Cu2BeSiTe4 (I-42m) was studied in MACE-MPA-0 (machine-learned potential), where its bulk modulus equals 55 GPa.

Within DFT-r2SCAN, V2Fe3Al3 (Immm) is found to have a V_zz(V) of 2.93 ×10²¹ V/m², an asymmetry parameter η of the V EFG tensor of 0.67, a magnitude of the V quadrupole coupling constant of 3.68 MHz and a V NQR frequency ν_NQR (highest line) of 0.752 MHz.

Within r²SCAN+rVV10, Y2LaK3Se6 (C2/m) is found to have a mean net atomic charge of K from Bader analysis of 0.80 e, a mean net atomic charge of La from Bader analysis of 1.85 e, a mean net atomic charge of Y from Bader analysis of 1.98 e and a mean net atomic charge of Se from Bader analysis of -1.37 e.

Ga2SrBa2As4 (C2/m) was studied in r²SCAN+rVV10, where its elastic stiffness constant C46 equals -0.3 GPa.

Within DFT-r2SCAN, the (001) surface of Zr2O (P42/mnm) (6.5 Å film) is found to have a mean density of states in a window of roughly ±0.2 eV centred on E_F of 0.675 states/eV per atom.

RhY6As2 (P-62m) was studied in r²SCAN+rVV10, where its partial DOS of Y 4d states at E_F per eV and Y atom equals 0.48, its partial DOS of Rh 4d states at E_F per eV and Rh atom equals 0.17, its partial DOS of As 4s states at E_F per eV and As atom equals 0.010 and its partial DOS of As 4p states at E_F per eV and As atom equals 0.047.

ordered ZnSe0.25S0.5Te0.25 (I-4) (+2% biaxial strain in the (100) plane) was studied in DFT-r2SCAN, where its strain energy per atom equals 4.500 meV/atom and its mean in-plane stress σ_∥ (positive = tensile) equals 1.576 GPa.

calcite-type GaBO3 was studied in HSE06@PBE, where its theoretical band-gap energy equals 6.04 eV.

The (2-12) face of NOPF6 (P-1) was studied in r²SCAN+rVV10, where its surface energy per unit area equals 0.26 J/m².

Within DFT-r2SCAN, alpha-SnMnLi2S4 is found to have an rms displacement u_rms of Li along [100] at T = 298 K of 0.149 angstrom, a √⟨u_b²⟩ of Li at 298 K of 0.147 angstrom, a root mean square atomic displacement (Li, ∥ c, 298 K) of 0.151 angstrom, an rms displacement u_rms of Mn along [100] at T = 298 K of 0.119 angstrom, a √⟨u_b²⟩ of Mn at 298 K of 0.124 angstrom and a root mean square atomic displacement (Mn, ∥ c, 298 K) of 0.125 angstrom.

Within DFT-r2SCAN, PdZrAs2 (P4/nmm) is found to have an ε_1 at 633 nm of -5.1 and an imaginary part of the dielectric function at 633 nm of 21.

PdErSi (Pmmn) was studied in DFT-r2SCAN, where its Im ε_inter at ħω = 0.5 eV equals 41, its Im ε_inter at ħω = 0.75 eV equals 27, its Im ε_inter at ħω = 1 eV equals 20, its Im ε_inter at ħω = 1.25 eV equals 20, its Im ε_inter at ħω = 1.5 eV equals 18 and its Im ε_inter at ħω = 2 eV equals 15.

Au4Rh3La2 (Fmmm) was studied in DFT-r2SCAN, where its d ln μ/d ln V of the magnetic moment μ equals 2.81 and its bulk modulus (K) equals 124 GPa.

Within r²SCAN with HSE06 band edges, Ni on Ga's site in CaGa2O4 (Pna21) (site 4a at 0.15 0.24 0.35) (remark: further charges may be stable) is found to have a number of unpaired electrons (q = +1) of 2, a number of unpaired electrons (q = 0) of 3 and a number of unpaired electrons (q = -1) of 2.

Within r²SCAN+rVV10, Pu2InCsCl8 (P2/m) is found to have an energy above hull (E_hull) of 108 meV/atom, a cohesive energy of the solid of 3.92 eV per atom, a calculated density of 4.17 g/cc and an E_form (SOC) of -2.120 eV per atom.

Within DFT-r2SCAN, Ga11Cs8Cl (R-3c) is found to have a minimum Ga–Ga interatomic distance of 2.62 angstrom and a shortest Cs–Cl bond length of 3.51 angstrom.

Within DFT-r2SCAN, AlScLa (P4/nmm) is found to have a total magnetic moment per atom of 0.30 μB per atom.

Within DFT-r2SCAN, AuZrMg2 (P4/mmm) is found to have a mean atomic volume of 20.1 Å³/atom.

Within DFT-HSE06, Sr3BO3As (P63/mmc) is found to have a theoretical smallest valence-to-conduction band separation at the same k-point of 2.96 eV.

The (210) face of BeHg4Se5 (I-4) was studied in r²SCAN+D3, where its surface ionization potential (semilocal DFT) equals 5.60 eV and its surface semi-local DFT electron affinity (EA) equals 5.44 eV.

Within r²SCAN with HSE06's shift, amorphous Y59Si41 oxide (remark: a learned potential made the glass) is found to have a theoretical optical gap E_opt from Tauc extrapolation of 6.02 eV and a refractive index n at λ = 633 nm of 1.811.

Within DFT-r2SCAN, Sc8Ge3PS4 (R-3m) is found to have a product of resistivity and electron mean free path along the least favourable axis of 33.0 ×10⁻¹⁶ Ω m².

ordered LaMg0.5Zn2.5 (Cmcm) was studied in DFT-r2SCAN, where its Im ε_inter at ħω = 3 eV equals 8.0 and its Im ε_inter at ħω = 5 eV equals 6.5.

a-Si35B30C35 (2.308 g/cm3) was studied in r²SCAN+rVV10 (remark: a learned potential made the glass; this method failed its lab check; its conductivities tend to be low), where its thermal conductivity (Allen-Feldman, 300 K) equals 1.02 W/(m·K) and its thermal diffusivity D at T = 300 K equals 0.522 mm²/s.